Q: What does r2SCAN+rVV10 give for non-crystalline TiO₂-HfO₂ (molar ratio 85:15) (remark: a learned potential made the glass)?
A: The S_vib(300 K) is 2.10 k_B per atom and the ZPVE is 74.0 meV/atom.

Q: What does r2SCAN+rVV10 give for BaBiBr (P2₁/m)?
A: The energy above hull (E_hull) is 0.0 meV/atom, the cohesive energy per atom is 3.79 eV per atom, the DOS(E_F) is 0.011 per eV per atom, the band-structure Sommerfeld coefficient γ_band is 0.09 mJ/(mol K²), the ρ_calc is 6.70 g/cm^3 and the formation energy with SOC is -1.703 eV per atom.

Task: estimate the r2SCAN+rVV10 result for C₈H₄N₂O₂ (P2₁/c).
Answer: vibrational entropy at 50 K 21 J/(mol K), vibrational entropy at 100 K 53 J/(mol K), vibrational entropy at 200 K 107 J/(mol K), vibrational entropy at 298 K 157 J/(mol K), vibrational entropy at 600 K 298 J/(mol K) and vibrational entropy at 1000 K 448 J/(mol K)

Task: estimate the PBEsol+DMFT result for V₄N (Pm3̄m) (at the lattice parameters of Mn₄N).
Answer: electronic specific-heat coefficient γ 14.910 mJ/(mol K²)

Q: What does r2SCAN give for Ga₂AlNAs₂ (Cm)?
A: The lowest ω_opt(Γ) (< 0 if imaginary) is 90.39 cm^-1, the average linear thermal expansion coefficient at room temperature is 6.585 10⁻⁶/K, the Grüneisen parameter at room temperature is 0.961, the Cp (300 K) is 128.94 J/(mol K) and the standard entropy at 298.15 K is 154.44 J/(mol K).

Task: estimate the r2SCAN result for Hf₃NbIn₂ (Cmmm).
Answer: energy above hull (E_hull) 0.0 meV/atom, cohesive energy per atom 5.27 eV per atom, DOS(E_F) 0.69 per eV per atom, band-structure Sommerfeld coefficient γ_band 9.72 mJ/(mol K²), ρ_calc 11.36 g/cm^3 and formation energy with SOC -0.219 eV per atom

Task: estimate the harmonic phonons (r2SCAN+U, with PBEsol+U's Born charges) result for Lu2Mo2O7 (I41/a) (element: Lu).
Answer: first phononic bandgap edge ratio f_upper/f_lower from r2SCAN+U (1 when there is no gap) 1.02, r2SCAN+U ZPE 62.3 meV/atom, lattice vibrational entropy at 298 K from r²SCAN+U harmonic phonons 244 J/(mol K), C_V at 298 K (harmonic, r²SCAN+U) 214 J/(mol K), average vibrational frequency of Lu atoms (r2SCAN+U) 103 cm^-1 and Lu mean force constant ⟨F⟩ from r2SCAN+U 166 N/m

Task: estimate the r2SCAN result for YScSe₃ (Pnma).
Answer: constant-volume heat capacity (Cv, 50 K) 42.5 J/(mol K), constant-volume heat capacity (Cv, 100 K) 85.5 J/(mol K), constant-volume heat capacity (Cv, 200 K) 112.0 J/(mol K), constant-volume heat capacity (Cv, 298 K) 118.5 J/(mol K), constant-volume heat capacity (Cv, 600 K) 123.0 J/(mol K) and constant-volume heat capacity (Cv, 1000 K) 124.0 J/(mol K)

Q: What does r2SCAN give for BaRhIn₂ (Cmcm)?
A: The vibrational entropy at 50 K is 32.0 J/(mol K), the vibrational entropy at 100 K is 80.8 J/(mol K), the vibrational entropy at 200 K is 143.2 J/(mol K), the vibrational entropy at 298 K is 182.0 J/(mol K), the vibrational entropy at 600 K is 250.8 J/(mol K) and the vibrational entropy at 1000 K is 301.6 J/(mol K).

Q: What does r2SCAN+rVV10 give for amorphous Ge19In16As5Se60 (remark: a learned potential made the glass)?
A: The S_vib(300 K) is 4.94 k_B per atom and the ZPVE is 25.9 meV/atom.

Q: What does PBEsol+DMFT give for D022 VPt₃ (I4/mmm) (biaxially strained by +2.4% in the (001) plane, cell otherwise fixed)?
A: The electronic specific-heat coefficient γ is 16.164 mJ/(mol K²).

Q: What does PBEsol+DMFT give for a (0001) surface slab of Ru₄Co (roughly 11 Å in thickness, a {111} face of the cubic parent, outermost ruthenium substituted with copper)?
A: The electronic specific-heat coefficient γ is 32.500 mJ/(mol K²).